DFT results

* Sc2Ta6Be2C9 (R-3m): r2SCAN unit cell volume (hexagonal axes, 57 atoms) 611.0 Å³
* spinel MnTi₂O₄: PBE conventional cell volume 630.6 Å³, number of formula units Z 8
* AuTl₂ (I4/mcm, no. 140): PBE unit-cell volume 317.9 Å³, number of atoms in the cell 12
* ThRu3Si2 (P6/mmm): PBEsol unit cell volume 96.48 Å³, number of atoms in the cell 6
* Fe3In (Fm-3m): PBEsol cell volume 209.6 Å³, number of formula units Z 4, volume per atom 13.10 Å³
* Ni8Ge3Si (Imm2): MACE-MPA-0 (machine-learned potential) conventional cell volume 279.8 Å³, number of atoms in the cell 24, volume per atom 11.66 Å³
* MnNi₇ (Im3̄m, no. 229): PET-OMat-S (machine-learned potential) conventional cell volume (16 atoms) 177.5 Å³
* FeBeB (Cmcm, no. 63): r2SCAN cell volume (Z = 4) 95.88 Å³
* Li5N2H2Br (I4/mmm): r2SCAN unit cell volume 231.2 Å³, number of atoms in the cell 20
* fluorite-type platinum dialuminide (Fm3̄m, no. 225): PBEsol volume of the unit cell (12 atoms) 205.0 Å³
* ordered InP₀.₂₅As₀.₇₅ (I2₁2₁2₁, no. 24): GFN1-xTB (tight binding) volume of the unit cell (32 atoms) 884.6 Å³
* VRu3 (Pm-3m): OFR2 cell volume (4 atoms) 53.41 Å³, volume per atom 13.35 Å³
* TiNb₃Al₄ (Pm, no. 6): PBEsol cell volume 130.5 Å³, number of atoms in the cell 8
* ScFeSi (Pnma): PBEsol unit cell volume 170.5 Å³, number of atoms in the cell 12
* As₂SSe₂ (C2/m, no. 12): PET-OMAD-S+D3(BJ) (machine-learned potential) cell volume 412.6 Å³, number of atoms in the cell 20, volume per atom 20.63 Å³
* MgCdSn₂P₄ (I4̄, no. 82): r2SCAN unit cell volume 404.1 Å³, number of formula units Z 2